crystal, space group, functional, remark, result
W3Co, No. 223, LDA, another spin order may be lower, net moment 0.93 μB/formula unit
Cs2KTiF6, No. 71, r2SCAN+U, -, magnetic moment 1.0 μB/formula unit